According to r2SCAN, tetragonal AlMn5W2B2 (P4/mbm, No. 127) has an electrons per atom (filled shells, W 5d) of 4.9, a band centre from the Fermi level (filled shells, W 5d) of -3.24 eV, an electrons per atom (filled shells, Mn 3d) of 5.8, a band centre from the Fermi level (filled shells, Mn 3d) of -2.61 eV, an electrons per atom (filled shells, Al 3p) of 2.5 and a band centre from the Fermi level (filled shells, Al 3p) of -3.92 eV.